BaPdSi4 (space group C2/m)
functional: r2SCAN
reflectance at 450 nm: 52 %
reflectance at 550 nm: 51 %
reflectance at 633 nm: 52 %
reflectance at 650 nm: 52 %

AsS2 (space group No. 4), substitutional Br on the S site (Br_S), site at 0.32 0.51 0.44, multiplicity 2, Wyckoff letter a
functional: r2SCAN+rVV10 with HSE06 band edges
ZPL (e⁻ capture at q = 0): 1.16 eV
lattice reorganization energy λ (e⁻ capture, initial q = 0): 0.57 eV
mean energy of the phonons coupled to electron capture by a center of charge 0: 28 meV
Huang–Rhys factor (lower bound) for electron capture in the 0 charge state: 20.2
classical electron capture barrier for charge state 0: 0.15 eV
luminescence band maximum for radiative capture of an electron by the defect with charge 0: 0.59 eV